First-principles data

* Pb2Sn4Te3Se3 in C2/m: DFT-HSE06 computed band gap 0.3 eV
* ScAg$_3$ in Pmmn: DFT-r2SCAN unscreened plasma energy of free electrons 4.56 eV, least unscreened plasma energy over polarisations 3.70 eV, lowest plasmon 9.65 eV, plasmonic quality −ε1/ε2 at 633 nm 0.33, sunlight absorbed by an opaque piece 40 %, daylight through a 10 nm film 36 %
* Si(111) with a CaSi overlayer: r2SCAN with HSE06 band edges (remark: this method failed its lab check) electron barrier 0.68 eV, hole barrier 0.44 eV
* GeSe(100) (Pnma)/La$_2$O$_2$Te(101) (I4/mmm) interface: r2SCAN+rVV10 work of separation 0.48 J/m², shortest distance across 2.99 Å, interface dipole 1.12 eV
* bixbyite In2O3 in Ia-3, Ge on In's site next to N on O's site: DFT-HSE06 (remark: the host may rearrange around Ge_In–N_O(+5); Ge_In–N_O(+5) may not be converged; shallow levels aren't counted) highest stable charge 5 e
* Cd(CH4N2S)2(SCN)2·2H2O in P-1, S vacancy, site 2i at 0.24 0.66 0.04, in equilibrium with the phases into which the crystal would decompose: r2SCAN+rVV10 with HSE06 band edges (remark: further charges may be stable) formation energy with Fermi level at valence band top (charge 0) 1.33 eV
* AgCrTeO6 in Cc: DFT-r2SCAN mean phonon frequency (Ag) 130 cm-1, mean phonon frequency (Cr) 326 cm-1, mean phonon frequency (Te) 233 cm-1, mean phonon frequency (O) 454 cm-1
* NaAgCuF$_6$ in P4$_2$nm: DFT-r2SCAN energy above hull 21 meV/atom, cohesive energy 3.32 eV/atom, density 4.44 g/cm³
* YMgAlSe$_4$ in Imma, Se-site F (FSe), 8h site at (0, 0.01, 0.75), under the most favorable growth conditions for the defect: r2SCAN+rVV10 with HSE06 band edges formation energy with Fermi level at valence band top (charge +1) -0.53 eV, formation energy with Fermi level at valence band top (charge 0) 0.85 eV
* Ba$_2$PtNpO$_6$ in C2/m: r2SCAN shifted to the HSE06 gap computed onset above band gap 0.50 eV, onset of direct absorption at 10 per μm 2.73 eV, direct absorption at 589 nm 0.00 per μm, efficiency of an ideal solar cell 0.5 μm thick by direct absorption 9.9 %
* chalcopyrite In$_{0.5}$Ga$_{0.5}$As: DFT-r2SCAN Frohlich binding (hole) 6 meV, Frohlich binding (electron) 2 meV
* AgAu$_7$Ga$_2$Sn$_2$ in I4/mmm: DFT-r2SCAN volume 21 Å³ per atom